Calculated properties

Ga1 Ge2 (I4_1/amd, #141), wavelength: 830, thickness: 10 / r2SCAN meta-GGA / b*: 1 / C* (CIE L*C*h): 12 / solar absorption efficiency of a flat surface: 48 % / visible light transmittance of a film 10 nm thick: 58 % / width of the photon-energy interval showing hyperbolic behaviour: 0.00 eV / ΔR between polarizations at 830 nm: 14 points
Br8 Mn1 Na2 Sr1 (P2/m, #10) / r²SCAN+U+rVV10 / V/N: 29.4 Å3/atom
ordered InTe0.5S2.5 (P1, #1) / r2SCAN meta-GGA (remark: signs depend on the cell's orientation) / second harmonic generation (SHG) coefficient d16: 5.77 pm/V / second harmonic generation (SHG) coefficient d14: 4.04 pm/V / second harmonic generation (SHG) coefficient d22: -2.60 pm/V / second harmonic generation (SHG) coefficient d23: 1.77 pm/V
Ti3Al (Pmmn) / GGA-PBEsol / E_f: -0.27 eV per atom; vs experiment: Ti3Al (ε): formation enthalpy -110 kJ/mol